Simulation summary

Task: estimate the an independent-particle absorption spectrum (r²SCAN+rVV10, shifted to HSE06's gap) result for InAlN2 (Pna2_1, orthorhombic).
Answer: limiting solar efficiency of a film 30 nm thick 1.9 %, computed height of the onset of absorption above the band gap 0.02 eV, birefringence at 589 nm 0.067 and refractive index at 589 nm 2.36